Simulation summary

Co4Cu3PtNi6 (P1) | GGA-PBEsol (remark: another spin order may be lower) | total magnetic moment 10.32 μB per formula unit
Cu3AsTe4 (I-42m) | r2SCAN+rVV10 | total magnetic moment per formula unit 0.00 μB